formula; space group; functional; (1/ρ)(dρ/dT) of the phonon-limited resistivity at room temperature in r2SCAN with any SOC correction [% per K]
Ta5Si3N; P63/mcm; Ziman's formula (on r²SCAN's electron-phonon coupling, with PBEsol's spin-orbit correction); 0.386
W3B2; P4/mbm; Ziman's formula (on r²SCAN's electron-phonon coupling, with PBEsol's spin-orbit correction); 0.388